Computed values

## TiSc3N4 in Cmmm
r2SCAN meta-GGA results
root-mean-square Fermi velocity: 7.15 10⁵ m/s
plasma frequency along a: 4.65 eV
plasma frequency along b: 4.63 eV
plasma frequency along c: 4.77 eV

## Ag2CuTi6 in I4/mmm
r2SCAN meta-GGA results
root-mean-square Fermi velocity: 3.22 10⁵ m/s
plasma frequency along a: 3.22 eV
plasma frequency along b: 3.22 eV
plasma frequency along c: 2.22 eV

## Ru2CuAl3 in Cmmm
r2SCAN meta-GGA results
root-mean-square Fermi velocity: 5.47 10⁵ m/s